DFT results

cubic Ti-Fe-Al compound TiFe2Al (Fm-3m) was studied in DFT-PBEsol, where its unit-cell volume (Z = 4) equals 191.0 Å³ and its volume per atom equals 11.94 Å³.